r2SCAN+U run on Ac5Mo2O12 (C2/m, #12) finished: formation energy from the elements = -3.23 eV per atom